DFT results

## Tl3SbS3 (space group R3m), Br on S's site, in the growth that favours it most
r2SCAN+rVV10 with HSE06 band edges results
remark: further charges may be stable
formation energy (E_F = E_g/2): 0.69 eV

## SrBiO3 (space group P21/c), Cl on O's site, site 4e at 0.34 0.04 0.24, in equilibrium with the phases into which the crystal would decompose
r2SCAN with HSE06 band edges results
remark: further charges may be stable
formation energy (E_F = E_g/2): 2.52 eV

## PtNa2Se2 (space group Cmc2_1), interstitial Pt (Pt_i), optimal growth conditions for forming the defect
r2SCAN with HSE06 band edges results
remark: further charges may be stable
formation energy (E_F = E_g/2): 1.48 eV

## orthorhombic As2O5, interstitial O (O_i), reservoirs: phases into which the host would decompose
r2SCAN with HSE06 band edges results
remark: further charges may be stable
formation energy (E_F = E_g/2): 3.30 eV

## Au2(Se2O5)(SeO3)2 (space group C2/c), Sm on Au's site, site 4c at 0.25 0.25 0, in equilibrium with the phases into which the crystal would decompose
r2SCAN with HSE06 band edges results
formation energy (E_F = E_g/2): 1.02 eV

## luzonite-type InGa3P4 (space group P-43m), Ga vacancy, in the growth that favours it most
r2SCAN with HSE06 band edges results
remark: further charges may be stable
formation energy (E_F = E_g/2): 2.99 eV

## ordered SrSe0.75S0.25 (space group P4/mmm), Br-on-Se substitution (Br_Se), 1c site (0.5, 0.5, 0), most favorable growth conditions for this defect
r2SCAN+rVV10 with HSE06 band edges results
formation energy (E_F = E_g/2): -1.42 eV

## Cu2CaS2 (space group P-3m1), N-on-S substitution (N_S), optimal growth conditions for forming the defect
r2SCAN with HSE06 band edges results
formation energy (E_F = E_g/2): 2.62 eV